DFT results

| Crystal | Space group | Theory | Result |
|---|---|---|---|
| Sc4BBi2 | I4/mmm | DFT-r2SCAN | nearest neighbours (Sc–B) 2.30 Å; nearest neighbours (Sc–Bi) 3.04 Å |
| Ta2VPt intermetallic | P4_2/mmc | DFT-r2SCAN | nearest neighbours (V–V) 2.51 Å; nearest neighbours (Ta–Ta) 2.55 Å; nearest neighbours (Ta–Pt) 2.82 Å |
| Cu3NbSe2S2 | Cmm2 | DFT-r2SCAN | nearest neighbours (Nb–S) 2.31 Å; nearest neighbours (Cu–S) 2.33 Å; nearest neighbours (Nb–Se) 2.44 Å |
| Nb5WMn4 intermetallic | P4/mmm | DFT-r2SCAN | nearest neighbours (Nb–Mn) 2.66 Å; nearest neighbours (Nb–W) 2.75 Å |
| SrY5Ag6 intermetallic | Cmmm | DFT-r2SCAN | nearest neighbours (Y–Ag) 3.07 Å; nearest neighbours (Sr–Ag) 3.26 Å |
| Cd1 K1 O9 P3 | P-6c2 | DFT-r2SCAN | nearest neighbours (P–O) 1.49 Å; nearest neighbours (Cd–O) 2.28 Å; nearest neighbours (K–O) 2.77 Å |
| F2 Ge1 O1 | C2/m | r2SCAN+rVV10 | nearest neighbours (Ge–F) 1.72 Å; nearest neighbours (Ge–O) 1.74 Å |
| barium palladium zinc germanide (Ba2PdZn4Ge3) | P-4m2 | DFT-r2SCAN | nearest neighbours (Pd–Zn) 2.58 Å; nearest neighbours (Zn–Ge) 2.58 Å; nearest neighbours (Ba–Ge) 3.43 Å |
| La3RhTe2 | I4/mmm | r2SCAN+rVV10 | nearest neighbours (La–Rh) 2.65 Å; nearest neighbours (La–Te) 3.26 Å |
| cesium rhodium uranium oxide (Cs2RhU3O12) | R-3m | DFT-r2SCAN | nearest neighbours (Rh–O) 1.97 Å; nearest neighbours (U–O) 2.00 Å; nearest neighbours (Cs–O) 3.34 Å |
| SrNiPtAl5 intermetallic | Imm2 | DFT-r2SCAN | nearest neighbours (Ni–Al) 2.26 Å; nearest neighbours (Pt–Al) 2.41 Å; nearest neighbours (Sr–Ni) 3.32 Å |
| barium nickel nitride (BaNiN) | Pnma | DFT-r2SCAN | nearest neighbours (Ni–N) 1.75 Å; nearest neighbours (Ba–N) 2.76 Å |
| Cd1 Rb1 S3 Sb1 | P2_1/m | r2SCAN+rVV10 | nearest neighbours (Sb–S) 2.43 Å; nearest neighbours (Cd–S) 2.52 Å; nearest neighbours (Rb–S) 3.35 Å |
| Cs2PuCl6 | P-3m1 | r2SCAN+U | nearest neighbours (Pu–Cl) 2.61 Å; nearest neighbours (Cs–Cl) 3.72 Å |
| yttrium silver germanide (Y6AgGe2) | P-62m | DFT-r2SCAN | nearest neighbours (Y–Ge) 2.99 Å; nearest neighbours (Y–Ag) 3.01 Å |
| As3 Cs1 O12 Zr2 | R-3c | DFT-r2SCAN | nearest neighbours (As–O) 1.68 Å; nearest neighbours (Zr–O) 2.07 Å; nearest neighbours (Cs–O) 3.15 Å |
| Ba2CuZn2 intermetallic | C2/m | DFT-r2SCAN | nearest neighbours (Cu–Zn) 2.55 Å; nearest neighbours (Ba–Zn) 3.32 Å; nearest neighbours (Ba–Cu) 3.41 Å |
| silver zinc chromium selenide (Ag3ZnCr8Se16) | R3m | DFT-r2SCAN | nearest neighbours (Zn–Se) 2.46 Å; nearest neighbours (Cr–Se) 2.51 Å; nearest neighbours (Ag–Se) 2.54 Å |
| type K Eu2Si2O7 | - | DFT-r2SCAN | nearest neighbours (Si–O) 1.61 Å; nearest neighbours (Eu–O) 2.30 Å |
| 6H-RbMgCl3 | P6_3/mmc | r2SCAN+rVV10 | nearest neighbours (Mg–Cl) 2.46 Å; nearest neighbours (Rb–Cl) 3.52 Å |
| Bi1 Ca2 Eu1 Na3 Sb2 | Amm2 | r2SCAN+rVV10 | nearest neighbours (Na–Bi) 3.06 Å; nearest neighbours (Na–Sb) 3.07 Å; nearest neighbours (Ca–Sb) 3.36 Å; nearest neighbours (Eu–Sb) 3.41 Å |
| nickel zinc phosphide (Ni3Zn2P) | R-3m | DFT-r2SCAN | nearest neighbours (Ni–P) 2.21 Å; nearest neighbours (Zn–Zn) 2.50 Å |
| Sr2(NO3)(OH)3 | P-62m | DFT-r2SCAN | nearest neighbours (H–O) 0.96 Å; nearest neighbours (N–O) 1.25 Å; nearest neighbours (Sr–O) 2.62 Å |
| thallium cerium cadmium telluride (TlCeCdTe3) | Cmcm | r2SCAN+rVV10 | nearest neighbours (Cd–Te) 2.80 Å; nearest neighbours (Ce–Te) 3.20 Å; nearest neighbours (Tl–Te) 3.51 Å |
| Ba2 N1 Ni1 Sb1 | P4/mmm | r2SCAN+rVV10 | nearest neighbours (Ni–N) 1.76 Å; nearest neighbours (Ba–N) 3.01 Å; nearest neighbours (Ba–Sb) 3.49 Å |
| K4NaU3O12 | Im-3m | DFT-r2SCAN | nearest neighbours (U–O) 1.90 Å; nearest neighbours (Na–O) 2.42 Å; nearest neighbours (K–O) 3.05 Å |
| Hg2Pt3SnS6 | P-3m1 | DFT-r2SCAN | nearest neighbours (Pt–S) 2.36 Å; nearest neighbours (Sn–S) 2.60 Å; nearest neighbours (Hg–Pt) 2.87 Å |
| inverse spinel NiIn2S4 | Imma | DFT-r2SCAN | nearest neighbours (Ni–S) 2.43 Å; nearest neighbours (In–S) 2.49 Å |
| Nb4WSe10 | R3m | r2SCAN+rVV10 | nearest neighbours (W–Se) 2.56 Å; nearest neighbours (Nb–Se) 2.60 Å |
| IrSn4 intermetallic | Ccce | DFT-r2SCAN | nearest neighbours (Ir–Sn) 2.76 Å |
| Ti2CoRh intermetallic | Fm-3m | DFT-r2SCAN | nearest neighbours (Ti–Co) 2.64 Å; nearest neighbours (Ti–Rh) 2.64 Å |
| nickel iridium germanide (Ni6Ir2Ge) | P-1 | DFT-r2SCAN | nearest neighbours (Ni–Ge) 2.44 Å; nearest neighbours (Ni–Ni) 2.45 Å; nearest neighbours (Ni–Ir) 2.49 Å; nearest neighbours (Ir–Ge) 2.52 Å |